DFT results

Sc<sub>4</sub>SnC<sub>2</sub>Sb [P-6m2, no. 187] by PET-OMAD-S (machine-learned potential) => volume of the unit cell (Z = 1) 141.2 Å³
Ta<sub>4</sub>Pd<sub>3</sub>Au [Pm, no. 6] by r²SCAN => volume of the unit cell (Z = 1) 134.3 Å³, volume per atom 16.78 Å³
Sc<sub>5</sub>GeTe<sub>4</sub> [R-3m, no. 166] by r2SCAN+rVV10 => volume of the unit cell (hexagonal axes) 733.8 Å³, number of formula units Z 3
Be2PN3 [Cmc21] by DFT-LDA => volume of the unit cell 184.4 Å³, number of atoms in the cell 24